Computed values

According to HSE06 with spin-orbit coupling, on the junction's k-mesh, actinium mononitride in P6₃mc (donors: 5, acceptors: 5, bias: 0.97) has a computed band gap of the junction's crystal, with spin-orbit coupling of 0.83 eV.